DFT results

When monoclinic Ba₂NHI₂ (space group P2₁/c) is calculated with r2SCAN+rVV10, the shear modulus is 7.3 GPa and the Young's modulus is 19.9 GPa.